{"formula": "Sr3Ga4O9", "sg": "P-1", "xc": "r²SCAN", "averaged Sr self-IFC [N/m]": 116, "averaged Ga self-IFC [N/m]": 382, "averaged O self-IFC [N/m]": 216}
{"formula": "orthorhombic Zn₂GeAs₄", "sg": "Pnma", "xc": "r²SCAN", "averaged Zn self-IFC [N/m]": 79, "averaged Ge self-IFC [N/m]": 188, "averaged As self-IFC [N/m]": 155}
{"formula": "orthorhombic La₂OS₂", "sg": "Pnma", "xc": "r²SCAN", "averaged La self-IFC [N/m]": 146, "averaged O self-IFC [N/m]": 121, "averaged S self-IFC [N/m]": 87}
{"formula": "SmBi2O4I", "sg": "P4/mmm", "xc": "r²SCAN", "averaged Sm self-IFC [N/m]": 187, "averaged Bi self-IFC [N/m]": 194, "averaged O self-IFC [N/m]": 142, "averaged I self-IFC [N/m]": 41}
{"formula": "half-Heusler ZrCoSb", "xc": "r²SCAN", "averaged Zr self-IFC [N/m]": 197, "averaged Co self-IFC [N/m]": 164, "averaged Sb self-IFC [N/m]": 196}
{"formula": "monoclinic NiAu₂(NH₃)₂(CN)₄", "sg": "C2/c", "xc": "r2SCAN+rVV10", "averaged Ni self-IFC [N/m]": 199, "averaged Au self-IFC [N/m]": 203, "averaged C self-IFC [N/m]": 729, "averaged N self-IFC [N/m]": 723, "averaged H self-IFC [N/m]": 275}
{"formula": "triclinic Tb₂CuGe₄O₁₂", "sg": "P-1", "xc": "r²SCAN", "averaged Tb self-IFC [N/m]": 248, "averaged Cu self-IFC [N/m]": 206, "averaged Ge self-IFC [N/m]": 581, "averaged O self-IFC [N/m]": 268}
{"formula": "tetragonal AgHg₂BSe₄", "sg": "I-4", "xc": "r2SCAN+rVV10", "averaged Ag self-IFC [N/m]": 59, "averaged Hg self-IFC [N/m]": 63, "averaged B self-IFC [N/m]": 168, "averaged Se self-IFC [N/m]": 142}
{"formula": "double perovskite Sr₂NdBiO₆", "xc": "r²SCAN", "averaged Sr self-IFC [N/m]": 103, "averaged Nd self-IFC [N/m]": 228, "averaged Bi self-IFC [N/m]": 469, "averaged O self-IFC [N/m]": 144}
{"formula": "NiPdS4", "sg": "C2/c", "xc": "r2SCAN+rVV10", "averaged Ni self-IFC [N/m]": 177, "averaged Pd self-IFC [N/m]": 212, "averaged S self-IFC [N/m]": 183}
{"formula": "AuF", "sg": "P21/m", "xc": "r2SCAN+rVV10", "averaged Au self-IFC [N/m]": 266, "averaged F self-IFC [N/m]": 103}
{"formula": "monoclinic diindium triselenide (In₂Se₃)", "sg": "C2/m", "xc": "r2SCAN+rVV10", "averaged In self-IFC [N/m]": 100, "averaged Se self-IFC [N/m]": 92}
{"formula": "triclinic BiZrO₄", "sg": "P-1", "xc": "r²SCAN", "averaged Bi self-IFC [N/m]": 309, "averaged Zr self-IFC [N/m]": 307, "averaged O self-IFC [N/m]": 174}
{"formula": "CeHf3O8", "sg": "P1", "xc": "r²SCAN", "averaged Ce self-IFC [N/m]": 309, "averaged Hf self-IFC [N/m]": 333, "averaged O self-IFC [N/m]": 202}
{"formula": "orthorhombic CaPdIn₂", "sg": "Cmcm", "xc": "r²SCAN", "averaged Ca self-IFC [N/m]": 56, "averaged Pd self-IFC [N/m]": 89, "averaged In self-IFC [N/m]": 84}
{"formula": "orthorhombic Zn₂PN₃", "sg": "Cmc2₁", "xc": "r²SCAN", "averaged Zn self-IFC [N/m]": 167, "averaged P self-IFC [N/m]": 693, "averaged N self-IFC [N/m]": 366}
{"formula": "tetragonal C₁₀H₆Cl₆CoN₂", "sg": "P-4b2", "xc": "r2SCAN+rVV10", "averaged Co self-IFC [N/m]": 121, "averaged C self-IFC [N/m]": 753, "averaged N self-IFC [N/m]": 625, "averaged H self-IFC [N/m]": 232, "averaged Cl self-IFC [N/m]": 130}
{"formula": "monoclinic CuAuF₆", "sg": "P2₁/c", "xc": "r²SCAN", "averaged Cu self-IFC [N/m]": 308, "averaged Au self-IFC [N/m]": 473, "averaged F self-IFC [N/m]": 106}
{"formula": "CuAl2-type Ta₂Ni", "xc": "r²SCAN", "averaged Ta self-IFC [N/m]": 177, "averaged Ni self-IFC [N/m]": 206}
{"formula": "orthorhombic Mg₂PdO₄", "sg": "Imma", "xc": "r²SCAN", "averaged Mg self-IFC [N/m]": 194, "averaged Pd self-IFC [N/m]": 608, "averaged O self-IFC [N/m]": 231}
{"formula": "orthorhombic iridium(IV) sulfide (IrS₂)", "sg": "Pnma", "xc": "r²SCAN", "averaged Ir self-IFC [N/m]": 345, "averaged S self-IFC [N/m]": 220}
{"formula": "orthorhombic BaIn₂Te₂Se₂", "sg": "Cccm", "xc": "r2SCAN+rVV10", "averaged Ba self-IFC [N/m]": 54, "averaged In self-IFC [N/m]": 127, "averaged Te self-IFC [N/m]": 92, "averaged Se self-IFC [N/m]": 91}
{"formula": "CoGeO3", "sg": "C2/c", "xc": "r2SCAN+U", "averaged Co self-IFC [N/m]": 175, "averaged Ge self-IFC [N/m]": 557, "averaged O self-IFC [N/m]": 257}
{"formula": "brownmillerite barium indium oxide", "xc": "r²SCAN", "averaged Ba self-IFC [N/m]": 111, "averaged In self-IFC [N/m]": 268, "averaged O self-IFC [N/m]": 138}